Rb2Ti6O13 (space group C2/m), at 300 K
functional: r²SCAN
intragranular κ<sub>lat</sub> along the a axis (grain size 100 nm): 2.0 W m⁻¹ K⁻¹
lattice thermal conductivity along the b axis within a single 100 nm grain: 4.7 W m⁻¹ K⁻¹
phonon thermal conductivity in the c direction inside one 100 nm grain: 2.8 W m⁻¹ K⁻¹

LaGeBO5 (space group P31), at 600 K
functional: r²SCAN
intragranular κ<sub>lat</sub> along the a axis (grain size 100 nm): 1.4 W m⁻¹ K⁻¹
lattice thermal conductivity along the b axis within a single 100 nm grain: 1.4 W m⁻¹ K⁻¹
phonon thermal conductivity in the c direction inside one 100 nm grain: 2.9 W m⁻¹ K⁻¹

rhombohedral CaCN<sub>2</sub> (space group R-3m), at 600 K
functional: r²SCAN
intragranular κ<sub>lat</sub> along the a axis (grain size 100 nm): 4.8 W m⁻¹ K⁻¹
lattice thermal conductivity along the b axis within a single 100 nm grain: 4.8 W m⁻¹ K⁻¹
phonon thermal conductivity in the c direction inside one 100 nm grain: 5.1 W m⁻¹ K⁻¹

trigonal SnB<sub>2</sub>O<sub>3</sub>F<sub>2</sub> (space group P31m), at 600 K
functional: r2SCAN+rVV10
intragranular κ<sub>lat</sub> along the a axis (grain size 100 nm): 5.6 W m⁻¹ K⁻¹
lattice thermal conductivity along the b axis within a single 100 nm grain: 5.6 W m⁻¹ K⁻¹
phonon thermal conductivity in the c direction inside one 100 nm grain: 1.3 W m⁻¹ K⁻¹

orthorhombic NiSO<sub>4</sub> (space group Pmn2<sub>1</sub>), at 300 K
functional: r2SCAN+U
intragranular κ<sub>lat</sub> along the a axis (grain size 100 nm): 4.2 W m⁻¹ K⁻¹
lattice thermal conductivity along the b axis within a single 100 nm grain: 4.5 W m⁻¹ K⁻¹
phonon thermal conductivity in the c direction inside one 100 nm grain: 4.9 W m⁻¹ K⁻¹

monoclinic Cs<sub>2</sub>Nb<sub>3</sub>O<sub>5</sub>Cl<sub>7</sub> (space group C2/c), at 300 K
functional: r2SCAN+rVV10
intragranular κ<sub>lat</sub> along the a axis (grain size 100 nm): 0.49 W m⁻¹ K⁻¹
lattice thermal conductivity along the b axis within a single 100 nm grain: 0.83 W m⁻¹ K⁻¹
phonon thermal conductivity in the c direction inside one 100 nm grain: 0.94 W m⁻¹ K⁻¹

monoclinic thulium copper tungsten oxide TmCuW<sub>2</sub>O<sub>8</sub> (space group P2/c), at 300 K
functional: r²SCAN
intragranular κ<sub>lat</sub> along the a axis (grain size 100 nm): 2.2 W m⁻¹ K⁻¹
lattice thermal conductivity along the b axis within a single 100 nm grain: 1.0 W m⁻¹ K⁻¹
phonon thermal conductivity in the c direction inside one 100 nm grain: 1.6 W m⁻¹ K⁻¹

CuAl5Te8 (space group C2), at 600 K
functional: r2SCAN+rVV10
intragranular κ<sub>lat</sub> along the a axis (grain size 100 nm): 1.7 W m⁻¹ K⁻¹
lattice thermal conductivity along the b axis within a single 100 nm grain: 1.7 W m⁻¹ K⁻¹
phonon thermal conductivity in the c direction inside one 100 nm grain: 1.7 W m⁻¹ K⁻¹

triclinic copper tungsten oxide CuWO<sub>4</sub> (space group P-1), at 600 K
functional: r²SCAN
intragranular κ<sub>lat</sub> along the a axis (grain size 100 nm): 2.0 W m⁻¹ K⁻¹
lattice thermal conductivity along the b axis within a single 100 nm grain: 2.7 W m⁻¹ K⁻¹
phonon thermal conductivity in the c direction inside one 100 nm grain: 2.2 W m⁻¹ K⁻¹

hexagonal Gd<sub>3</sub>WO<sub>6</sub>(BO<sub>3</sub>) (space group P6<sub>3</sub>), at 300 K
functional: r²SCAN
intragranular κ<sub>lat</sub> along the a axis (grain size 100 nm): 1.8 W m⁻¹ K⁻¹
lattice thermal conductivity along the b axis within a single 100 nm grain: 1.8 W m⁻¹ K⁻¹
phonon thermal conductivity in the c direction inside one 100 nm grain: 2.4 W m⁻¹ K⁻¹

monoclinic Ba<sub>2</sub>Ag(BO<sub>3</sub>)<sub>2</sub> (space group C2/m), at 300 K
functional: r²SCAN
intragranular κ<sub>lat</sub> along the a axis (grain size 100 nm): 1.4 W m⁻¹ K⁻¹
lattice thermal conductivity along the b axis within a single 100 nm grain: 3.3 W m⁻¹ K⁻¹
phonon thermal conductivity in the c direction inside one 100 nm grain: 2.1 W m⁻¹ K⁻¹

tetragonal Cu2MnGaTe4 (space group I-42m, #121), at 300 K
functional: r2SCAN+rVV10
remark: metallic, and in good metals electrons carry most of the heat; the lattice part leaves out scattering by electrons, so may be too high
intragranular κ<sub>lat</sub> along the a axis (grain size 100 nm): 3.6 W m⁻¹ K⁻¹
lattice thermal conductivity along the b axis within a single 100 nm grain: 3.6 W m⁻¹ K⁻¹
phonon thermal conductivity in the c direction inside one 100 nm grain: 3.5 W m⁻¹ K⁻¹

Cu2Al6O5(BO3)4 (space group Cm), at 300 K
functional: r²SCAN
intragranular κ<sub>lat</sub> along the a axis (grain size 100 nm): 1.7 W m⁻¹ K⁻¹
lattice thermal conductivity along the b axis within a single 100 nm grain: 2.8 W m⁻¹ K⁻¹
phonon thermal conductivity in the c direction inside one 100 nm grain: 1.7 W m⁻¹ K⁻¹

tetragonal zinc indium sulfide Zn<sub>5</sub>In<sub>2</sub>S<sub>8</sub> (space group I-4m2), at 600 K
functional: r²SCAN
intragranular κ<sub>lat</sub> along the a axis (grain size 100 nm): 2.5 W m⁻¹ K⁻¹
lattice thermal conductivity along the b axis within a single 100 nm grain: 2.5 W m⁻¹ K⁻¹
phonon thermal conductivity in the c direction inside one 100 nm grain: 2.6 W m⁻¹ K⁻¹

orthorhombic barium manganese oxide BaMn<sub>2</sub>O<sub>3</sub> (space group Immm), at 300 K
functional: r2SCAN+U
intragranular κ<sub>lat</sub> along the a axis (grain size 100 nm): 3.4 W m⁻¹ K⁻¹
lattice thermal conductivity along the b axis within a single 100 nm grain: 4.0 W m⁻¹ K⁻¹
phonon thermal conductivity in the c direction inside one 100 nm grain: 2.7 W m⁻¹ K⁻¹

SrPtIrO6 (space group P312), at 600 K
functional: r²SCAN
intragranular κ<sub>lat</sub> along the a axis (grain size 100 nm): 4.1 W m⁻¹ K⁻¹
lattice thermal conductivity along the b axis within a single 100 nm grain: 4.1 W m⁻¹ K⁻¹
phonon thermal conductivity in the c direction inside one 100 nm grain: 1.4 W m⁻¹ K⁻¹

tetragonal holmium silver telluride HoAgTe<sub>2</sub> (space group P-42<sub>1</sub>m), at 300 K
functional: r2SCAN+rVV10
intragranular κ<sub>lat</sub> along the a axis (grain size 100 nm): 0.94 W m⁻¹ K⁻¹
lattice thermal conductivity along the b axis within a single 100 nm grain: 0.94 W m⁻¹ K⁻¹
phonon thermal conductivity in the c direction inside one 100 nm grain: 0.70 W m⁻¹ K⁻¹

trigonal barium rhodium ruthenium oxide BaRhRuO<sub>6</sub> (space group P312), at 600 K
functional: r²SCAN
intragranular κ<sub>lat</sub> along the a axis (grain size 100 nm): 3.2 W m⁻¹ K⁻¹
lattice thermal conductivity along the b axis within a single 100 nm grain: 3.2 W m⁻¹ K⁻¹
phonon thermal conductivity in the c direction inside one 100 nm grain: 1.2 W m⁻¹ K⁻¹

orthorhombic calcium tin telluride Ca<sub>2</sub>SnTe<sub>3</sub> (space group Immm), at 300 K
functional: r2SCAN+rVV10
intragranular κ<sub>lat</sub> along the a axis (grain size 100 nm): 1.8 W m⁻¹ K⁻¹
lattice thermal conductivity along the b axis within a single 100 nm grain: 3.2 W m⁻¹ K⁻¹
phonon thermal conductivity in the c direction inside one 100 nm grain: 1.5 W m⁻¹ K⁻¹

rhombohedral strontium aluminum arsenide SrAl<sub>2</sub>As<sub>2</sub> (space group R-3m), at 600 K
functional: r2SCAN+rVV10
intragranular κ<sub>lat</sub> along the a axis (grain size 100 nm): 4.7 W m⁻¹ K⁻¹
lattice thermal conductivity along the b axis within a single 100 nm grain: 4.7 W m⁻¹ K⁻¹
phonon thermal conductivity in the c direction inside one 100 nm grain: 3.5 W m⁻¹ K⁻¹

orthorhombic lutetium copper oxide LuCuO<sub>3</sub> (space group Pnma), at 300 K
functional: r²SCAN
intragranular κ<sub>lat</sub> along the a axis (grain size 100 nm): 3.3 W m⁻¹ K⁻¹
lattice thermal conductivity along the b axis within a single 100 nm grain: 7.5 W m⁻¹ K⁻¹
phonon thermal conductivity in the c direction inside one 100 nm grain: 4.2 W m⁻¹ K⁻¹

monoclinic AlNbO<sub>4</sub> (space group C2/m), at 300 K
functional: r²SCAN
intragranular κ<sub>lat</sub> along the a axis (grain size 100 nm): 5.4 W m⁻¹ K⁻¹
lattice thermal conductivity along the b axis within a single 100 nm grain: 9.1 W m⁻¹ K⁻¹
phonon thermal conductivity in the c direction inside one 100 nm grain: 6.3 W m⁻¹ K⁻¹

HgGaSbTe (space group R3m), at 300 K
functional: r2SCAN+rVV10
intragranular κ<sub>lat</sub> along the a axis (grain size 100 nm): 1.8 W m⁻¹ K⁻¹
lattice thermal conductivity along the b axis within a single 100 nm grain: 1.8 W m⁻¹ K⁻¹
phonon thermal conductivity in the c direction inside one 100 nm grain: 0.86 W m⁻¹ K⁻¹

CuSO4 (space group C2/c), at 600 K
functional: r²SCAN
intragranular κ<sub>lat</sub> along the a axis (grain size 100 nm): 3.0 W m⁻¹ K⁻¹
lattice thermal conductivity along the b axis within a single 100 nm grain: 1.1 W m⁻¹ K⁻¹
phonon thermal conductivity in the c direction inside one 100 nm grain: 2.2 W m⁻¹ K⁻¹

triclinic MoO<sub>2</sub>Te (space group P-1), at 300 K
functional: r2SCAN+U
remark: metallic, and in good metals electrons carry most of the heat; the lattice part leaves out scattering by electrons, so may be too high
intragranular κ<sub>lat</sub> along the a axis (grain size 100 nm): 6.2 W m⁻¹ K⁻¹
lattice thermal conductivity along the b axis within a single 100 nm grain: 6.3 W m⁻¹ K⁻¹
phonon thermal conductivity in the c direction inside one 100 nm grain: 4.4 W m⁻¹ K⁻¹

schafarzikite-type MnSb<sub>2</sub>O<sub>4</sub>, at 600 K
functional: r2SCAN+U
intragranular κ<sub>lat</sub> along the a axis (grain size 100 nm): 1.2 W m⁻¹ K⁻¹
lattice thermal conductivity along the b axis within a single 100 nm grain: 1.2 W m⁻¹ K⁻¹
phonon thermal conductivity in the c direction inside one 100 nm grain: 1.6 W m⁻¹ K⁻¹

orthorhombic silver palladium chromium oxide AgPdCrO<sub>4</sub> (space group Imma), at 600 K
functional: r2SCAN+U
intragranular κ<sub>lat</sub> along the a axis (grain size 100 nm): 2.9 W m⁻¹ K⁻¹
lattice thermal conductivity along the b axis within a single 100 nm grain: 3.2 W m⁻¹ K⁻¹
phonon thermal conductivity in the c direction inside one 100 nm grain: 2.4 W m⁻¹ K⁻¹

K4Fe2O5 (space group P21/c), at 300 K
functional: r2SCAN+U
intragranular κ<sub>lat</sub> along the a axis (grain size 100 nm): 1.5 W m⁻¹ K⁻¹
lattice thermal conductivity along the b axis within a single 100 nm grain: 1.8 W m⁻¹ K⁻¹
phonon thermal conductivity in the c direction inside one 100 nm grain: 1.6 W m⁻¹ K⁻¹

tetragonal Cs4USe5 (space group I4, #79), at 300 K
functional: r2SCAN+rVV10
intragranular κ<sub>lat</sub> along the a axis (grain size 100 nm): 0.37 W m⁻¹ K⁻¹
lattice thermal conductivity along the b axis within a single 100 nm grain: 0.37 W m⁻¹ K⁻¹
phonon thermal conductivity in the c direction inside one 100 nm grain: 0.59 W m⁻¹ K⁻¹

orthorhombic yttrium scandium sulfide YScS<sub>3</sub> (space group Pnma), at 300 K
functional: r²SCAN
intragranular κ<sub>lat</sub> along the a axis (grain size 100 nm): 1.1 W m⁻¹ K⁻¹
lattice thermal conductivity along the b axis within a single 100 nm grain: 3.3 W m⁻¹ K⁻¹
phonon thermal conductivity in the c direction inside one 100 nm grain: 1.4 W m⁻¹ K⁻¹

trigonal NiIrTeO<sub>6</sub> (space group P-31c), at 300 K
functional: r2SCAN+U
intragranular κ<sub>lat</sub> along the a axis (grain size 100 nm): 6.6 W m⁻¹ K⁻¹
lattice thermal conductivity along the b axis within a single 100 nm grain: 6.6 W m⁻¹ K⁻¹
phonon thermal conductivity in the c direction inside one 100 nm grain: 4.3 W m⁻¹ K⁻¹

monoclinic Sr<sub>2</sub>(CN<sub>2</sub>)Cl<sub>2</sub> (space group C2/m), at 600 K
functional: r²SCAN
lattice thermal conductivity along the b axis within a single 100 nm grain: 1.7 W m⁻¹ K⁻¹